First-principles data

KNaB10C2 (I4mm, No. 107), gap: G0W0, wavelength: 1550, thickness: 500; r2SCAN with independent particles and G0W0's gap, at 1550 nm; n at 1550 nm (for ħω < direct E_g): 2.36; double refraction at 1550 nm (if that is longer than the direct-gap wavelength): 0.065